{"compound": "alpha-alumina", "space_group": "R-3c", "system": "zinc-carbon pair (Zn_Al–C_Al)", "method": "HSE06", "remark": "C_Al–Zn_Al(-3) has rearranged away from the named sites; the host may rearrange around C_Al–Zn_Al(-3); the host may rearrange around C_Al(-2)", "binding energy of the complex for C_Al′′ + Zn_Al′ → (C_Al–Zn_Al)′′′ (positive if bound) [eV]": 0.11}
{"compound": "beta-silicon nitride", "space_group": "P6_3/m", "system": "silicon-aluminum pair (Si_N–Al_Si)", "method": "PBE0", "binding energy of the complex for Al_Si^{×} + Si_N^{••} → (Al_Si–Si_N)^{••} (positive if bound) [eV]": 2.76, "binding energy of the complex for Al_Si′ + Si_N^{•} → (Al_Si–Si_N)^{×} (positive if bound) [eV]": -0.04, "binding energy of the complex for Al_Si′ + Si_N′ → (Al_Si–Si_N)′′ (positive if bound) [eV]": -1.02}
{"compound": "wurtzite GaN", "space_group": "P63mc", "system": "As on N's site next to Sn on Ga's site", "method": "HSE06", "binding energy of the complex for As_N^{×} + Sn_Ga^{•} → (As_N–Sn_Ga)^{•} (positive if bound) [eV]": -0.13}
{"compound": "zinc blende ZnS", "space_group": "F-43m", "system": "hydrogen-silver pair (H_i–Ag_Zn)", "method": "HSE06", "binding energy of the complex for Ag_Zn^{×} + H_i^{•} → (Ag_Zn–H_i)^{•} (positive if bound) [eV]": 0.60, "binding energy of the complex for Ag_Zn′ + H_i^{•} → (Ag_Zn–H_i)^{×} (positive if bound) [eV]": 1.12, "binding energy of the complex for Ag_Zn′ + H_i′ → (Ag_Zn–H_i)′′ (positive if bound) [eV]": -0.49}
{"compound": "monoclinic zirconia", "space_group": "P2_1/c", "system": "vacancy-lanthanum pair (V_O–La_Zr)", "method": "PBE0", "binding energy of the complex for La_Zr^{×} + V_O^{••} → (La_Zr–V_O)^{••} (positive if bound) [eV]": 0.58, "binding energy of the complex for La_Zr′ + V_O^{••} → (La_Zr–V_O)^{•} (positive if bound) [eV]": 1.06, "binding energy of the complex for La_Zr′ + V_O^{•} → (La_Zr–V_O)^{×} (positive if bound) [eV]": 0.78, "binding energy of the complex for La_Zr′ + V_O^{×} → (La_Zr–V_O)′ (positive if bound) [eV]": 0.28, "binding energy of the complex for La_Zr′ + V_O′ → (La_Zr–V_O)′′ (positive if bound) [eV]": 0.13}
{"compound": "C", "space_group": "Fd-3m", "system": "vacancy of C next to a vacancy of C", "method": "r2SCAN", "binding energy of the complex for V_C^{•} + V_C^{•} → (V_C–V_C)^{••} (positive if bound) [eV]": 3.17, "binding energy of the complex for V_C^{×} + V_C^{•} → (V_C–V_C)^{•} (positive if bound) [eV]": 3.72, "binding energy of the complex for V_C^{×} + V_C^{×} → (V_C–V_C)^{×} (positive if bound) [eV]": 3.46, "binding energy of the complex for V_C′ + V_C^{×} → (V_C–V_C)′ (positive if bound) [eV]": 3.43, "binding energy of the complex for V_C′ + V_C′ → (V_C–V_C)′′ (positive if bound) [eV]": 2.63}
{"compound": "monoclinic HfO2", "space_group": "P21/c", "system": "Ca on Hf's site next to interstitial H", "method": "HSE06", "remark": "the host may rearrange around Ca_Hf–H_i(+2); the host may rearrange around Ca_Hf(0)", "binding energy of the complex for Ca_Hf^{×} + H_i^{•} + h⁺ → (Ca_Hf–H_i)^{••} (positive if bound) [eV]": 0.37}
{"compound": "IGZO", "space_group": "P2/m", "system": "fluorine-nitrogen pair (F_i–N_O), an ordered alloy", "method": "PBE0", "remark": "N_O–F_i(+1) can rearrange into a lower defect; the host may rearrange around N_O–F_i(+1); N_O–F_i can rearrange into a lower defect; the host may rearrange around N_O(+2); F_i can rearrange into a lower defect", "binding energy of the complex for N_O^{••} + F_i′ → (N_O–F_i)^{•} (positive if bound) [eV]": 2.36}
{"compound": "bixbyite indium oxide", "system": "magnesium-carbon pair (Mg_In–C_O)", "method": "HSE06", "remark": "C_O–Mg_In(+5) may not be converged; C_O(+6) may not be converged", "binding energy of the complex for EF at midgap (positive if bound) [eV]": 3.41}
{"compound": "c-boron nitride", "system": "hydrogen-sulfur pair (H_i–S_N)", "method": "r2SCAN", "remark": "S_N–H_i(+2) is lower with its parts further apart", "binding energy of the complex for S_N^{•} + H_i^{•} → (S_N–H_i)^{••} (positive if bound) [eV]": -1.16}
{"compound": "diamond cubic Si", "space_group": "Fd-3m", "system": "Au on Si's site next to interstitial O", "method": "HSE06", "binding energy of the complex for Au_Si^{•} + O_i^{×} → (Au_Si–O_i)^{•} (positive if bound) [eV]": 0.63, "binding energy of the complex for Au_Si^{×} + O_i^{×} → (Au_Si–O_i)^{×} (positive if bound) [eV]": 0.54, "binding energy of the complex for Au_Si′ + O_i^{×} → (Au_Si–O_i)′ (positive if bound) [eV]": 0.51}
{"compound": "wurtzite zinc oxide", "system": "fluorine-chlorine pair (F_O–Cl_O)", "method": "HSE06", "binding energy of the complex for EF at the VBM (positive if bound) [eV]": -0.45, "binding energy of the complex for EF at midgap (positive if bound) [eV]": -0.45, "binding energy of the complex for EF at the CBM (positive if bound) [eV]": -0.45, "binding energy of the complex for neutral defects (positive if bound) [eV]": -0.45}
{"compound": "zinc blende Si0.5Ge0.5", "space_group": "F-43m", "system": "fluorine-tin pair (F_i–Sn_Ge), an ordered alloy", "method": "HSE06", "remark": "Sn_Ge–F_i(0) may not be converged; Sn_Ge(0) can rearrange into a lower defect; F_i can rearrange into a lower defect", "binding energy of the complex for neutral defects (positive if bound) [eV]": 0.16}
{"compound": "β-gallium oxide", "space_group": "C2/m", "system": "zirconium-carbon pair (Zr_Ga–C_O)", "method": "PBE0", "remark": "C_O–Zr_Ga(+5) has rearranged away from the named sites; C_O–Zr_Ga(+5) may not be converged", "binding energy of the complex for C_O^{••••} + Zr_Ga^{•} → (C_O–Zr_Ga)^{•••••} (positive if bound) [eV]": -1.71}
{"compound": "hexagonal lanthanum oxide", "space_group": "P-3m1", "system": "vacancy-fluorine pair (V_La–F_O)", "method": "HSE06", "remark": "the host may rearrange around F_O–v_La(+1); F_O–v_La can rearrange into a lower defect; the host may rearrange around v_La(0)", "binding energy of the complex for Fermi level at the host's own trapped hole's level (positive if bound) [eV]": 0.30}
{"compound": "cubic zinc selenide", "system": "nitrogen-lithium pair (N_Se–Li_Zn)", "method": "HSE06", "remark": "the host may rearrange around Li_Zn–N_Se(+1)", "binding energy of the complex for EF at the VBM (positive if bound) [eV]": 0.71}